When La4TaN5 (space group I4) is calculated with r²SCAN, the unit cell volume (20 atoms) is 336.6 Å³.